DFT results

With r2SCAN, we obtain for tetragonal cesium perrhenate (CsReO4) (I41/a) a conventional cell volume of 514.3 Å³, a number of atoms in the cell of 24 and a volume per atom of 21.43 Å³.
Calculations on monoclinic W2Mo3S9Se (Cm) with PET-OMat-S+D3(BJ) (machine-learned potential) yield a conventional cell volume of 532.2 Å³ and a number of formula units Z of 2.
With r2SCAN, we obtain for triclinic ordered Mg0.5Hg0.5Se (P1) a conventional cell volume (8 atoms) of 222.6 Å³.
With r2SCAN+D3(BJ), we obtain for RuO2 (P42/mnm) a conventional cell volume (Z = 2) of 61.99 Å³.
Calculations on tetragonal Cu4SnAs (P4mm) with MACE-MPA-0 (machine-learned potential) yield a conventional cell volume of 92.28 Å³ and a number of formula units Z of 1.
Calculations on hexagonal Mo4SnPN2 (P-6m2) with r2SCAN yield a conventional cell volume of 111.9 Å³ and a number of formula units Z of 1.
With r2SCAN, we obtain for monoclinic Rb2Si4O9 (C2/m) a conventional cell volume (Z = 4) of 982.8 Å³ and a volume per atom of 16.38 Å³.
Calculations on triclinic tantalum pentoxide (Ta2O5) (P-1) with PBEsol yield a conventional cell volume (Z = 1) of 96.94 Å³ and a volume per atom of 13.85 Å³.